DFT results

tetragonal MgAuZn2 (space group I4/mmm) / r2SCAN+SOC / unit-cell volume 124.5 Å³ / number of atoms in the cell 8
trigonal Na2ThBr6 (space group P-31m) / DFT-LDA / unit-cell volume (Z = 1) 274.6 Å³
monoclinic Hf2TiVN4 (space group P2/m) / GGA-PBE / unit-cell volume 84.89 Å³ / number of formula units Z 1
monoclinic LiAgFeNbO5 (space group C2) / r2SCAN meta-GGA / unit-cell volume (72 atoms) 874.1 Å³
rhombohedral Y3MgZn8 (space group R3m) / r2SCAN meta-GGA / unit-cell volume (hexagonal axes) 657.4 Å³ / number of formula units Z 3
rhombohedral LiBi2TaO6 (space group R3) / r2SCAN meta-GGA / unit-cell volume (hexagonal axes) 400.5 Å³ / number of atoms in the cell 30
rhombohedral FeGaF6 (space group R-3) / r2SCAN+U / unit-cell volume (hexagonal axes, 24 atoms) 289.4 Å³
monoclinic K3SmU2S6 (space group C2/m) / r2SCAN+rVV10 / unit-cell volume 644.4 Å³ / number of atoms in the cell 24
orthorhombic MnP / r2SCAN meta-GGA / unit-cell volume 98.72 Å³ / number of formula units Z 4 / volume per atom 12.34 Å³
rhombohedral TlCrS2 (space group R-3m) / PET-OMat-S (machine-learned potential) (remark: not the ground state) / unit-cell volume (hexagonal axes) 268.4 Å³ / number of atoms in the cell 12
cubic NaCd2 (space group Fd-3m) / SevenNet-0 (machine-learned potential) / unit-cell volume 611.0 Å³ / number of formula units Z 8 / volume per atom 25.46 Å³
orthorhombic LaYCd4 (space group Pmmm) / r2SCAN meta-GGA / unit-cell volume 153.2 Å³ / number of formula units Z 1